Computed values

Crystal & Symmetry & System & Method & Remark & Result & expt. \\
\hline
Na3Fe3GeO8 & P2/m & - & GGA-PBEsol & - & spin polarisation near the Fermi level 0.07 % & - \\
NiLaP & P6$_3$/mmc, #194 & - & GGA-PBE & - & formation energy -1.19 eV/atom & - \\
VLi$_2$Cl$_4$ & Cmmm, #65 & - & r²SCAN & - & largest atomic moment 2.45 μB; magnetisation 0.00 T; lead of parallel spins over the best other order -23 meV per magnetic atom & - \\
ZnMoO$_4$·H$_2$O & Fddd, #70 & - & r²SCAN & - & density 2.71 g/cm³; energy above competing phases 61 meV/atom; cohesive energy 4.50 eV/atom & - \\
B2PN & Cm & - & HSE06@PBE & - & computed band gap 2.01 eV & - \\
KH2PO4 & Fdd2 & - & r²SCAN & - & density 2.33 g/cm³; energy above competing phases -23 meV/atom; cohesive energy 4.50 eV/atom & KH2PO4 (tetragonal, I-42d): density 2.338 g/cm³ (specific gravity) \\
LaLiCs$_2$I$_6$ & P2$_1$/c, #14 & - & r2SCAN+rVV10 & - & density 4.45 g/cm³; energy above competing phases 6 meV/atom; cohesive energy 3.32 eV/atom & LaLiCs2I6 (elpasolite, Fm-3m): density 4.3 g/cm³ (approximate value, Ce-doped) \\
LiBCl$_4$ & I$\bar{4}$, #82 & - & r2SCAN+rVV10 & - & formation energy -1.46 eV/atom & - \\
ZnAc$_2$O$_4$ & P4/nmm, #129 & - & r²SCAN & - & density-of-states mass of the electrons 0.71 mₑ; electron mass in the lightest direction 0.36 mₑ; electron mass in the heaviest direction 7.27 mₑ; electrons' distance to the next band at their edge 0.55 eV; density-of-states mass of the holes 2.29 mₑ; hole mass in the lightest direction 0.53 mₑ & - \\
rock-salt manganese(II) oxide & Fm$\bar{3}$m, #225 & double counting: following, kelvin: 600 & PBEsol+DMFT at 600 K & - & magnetic ions' share of the states at the poorer edge of the gap by DMFT, taken as 0 if there is no gap or a wide band sets it 0.0 % & - \\
TlScSe$_2$O$_8$ & P$\bar{3}$m1, #164 & - & r²SCAN & - & computed band gap 4.41 eV & - \\
NiSc$_2$B$_2$ & P$\bar{6}$m2, #187 & - & r²SCAN & - & magnetic moment 0.00 μB/atom & - \\
Zn$_5$S$_3$SeTe & Imm2, #44 & - & GGA-PBE & doubtful & hole mass (harmonic mean over directions) 0.495 m_e & - \\
GaP (gallium phosphide) & - & (110) face, d$_{slab}$ = 15.6 Å & MS2 & - & computed band gap 1.40 eV & bulk GaP (zincblende, F-43m): band gap 2.25 eV (300 K) \\
AgCa & Cmcm, #63 & - & isotropic Eliashberg theory in PBEsol & - & superconducting temperature by isotropic Eliashberg theory 0.0 K & - \\
CaPO$_3$F (calcium monofluorophosphate) & C2/m, #12 & - & r²SCAN & - & volume 13.1 Å³/atom & - \\
Al$_2$ScN$_3$ & Immm, #71 & Sn at the Al position (Sn$_\text{Al}$), substituted fraction x = 1/10 & r²SCAN & - & computed widest gap near the Fermi level 2.001 eV; computed gap between filled and empty levels 0.000 eV & - \\
MgZnSe2 & R3m & - & GGA-PBEsol & - & formation energy -0.92 eV/atom & - \\
BeKB$_3$N$_4$ & Pmm2, #25 & temperature: 300 & r²SCAN & - & lattice thermal conductivity in its best direction at 300 K by the Boltzmann equation in r2SCAN 30.65 W/(m K); mean lattice thermal conductivity with one isotope of each element at 300 K by the Boltzmann equation in r2SCAN 23.40 W/(m K); share of the heat-carrying phonons' scattering that is by four-phonon collisions at 300 K by the Boltzmann equation in r2SCAN 14 %; free path beyond which half of the heat is carried at 300 K by the Boltzmann equation in r2SCAN 20.2 nm & - \\
BaBeH4 & P42/nmc & - & r²SCAN & - & volume 12.8 Å³/atom & - \\
AuCu3-type YIn3 & Pm-3m & - & r²SCAN & doubtful & mean Fermi velocity 6.712 10⁵ m/s & - \\
Y(OH)2Br & P21/m & - & the Bethe-Salpeter equation (on r2SCAN's bands) & - & total oscillator strength of the first bright exciton 0.27 per nm³; height of the lowest singlet exciton above the lowest triplet 32.7 meV; binding energy of the lowest singlet exciton by the Bethe-Salpeter equation 0.646 eV; height of the first bright exciton above the lowest singlet 434 meV; separation of the lowest singlet from the first that isn't dark 368 meV & - \\
rock-salt HfN & Fm-3m & - & RPBE & - & formation energy -1.56 eV/atom & formation enthalpy -369.4 kJ/mol (NaCl type) \\
HfGa$_2$Cl$_6$ & Fm$\bar{3}$m, #225 & - & r2SCAN+rVV10 & - & volume 25.7 Å³/atom & - \\